Crystal & Space group & Theory & Result \\
\hline
Ag₂CdGeO₄ & No. 31 & r²SCAN+rVV10 & volume of the conventional unit cell 232.8 Å³; number of atoms in the cell 16 \\
La₃NTe₃ & No. 12 & r²SCAN+rVV10 & cell volume (Z = 4) 882.3 Å³; volume per atom 31.51 Å³ \\
FeAu₇ & No. 225 & DFT (r2SCAN) & unit cell volume (Z = 4) 548.8 Å³; volume per atom 17.15 Å³ \\
Ba₂UHfO₆ & No. 12 & r²SCAN+U & volume of the conventional unit cell (Z = 2) 319.2 Å³; volume per atom 15.96 Å³ \\
Cs₂TiF₆ & No. 164 & DFT (r2SCAN) & conventional cell volume 165.2 Å³; number of formula units Z 1 \\
NaAlVO₄ & No. 82 & hybrid DFT (HSE06) & unit-cell volume 205.8 Å³; number of formula units Z 2 \\
VCoIr₆ & No. 123 & DFT (r2SCAN) & volume of the conventional unit cell (Z = 1) 109.6 Å³; volume per atom 13.70 Å³ \\
Ga₅Al₃Bi₈ & No. 160 & DFT (r2SCAN) & unit-cell volume (hexagonal axes) 1542 Å³; number of formula units Z 3 \\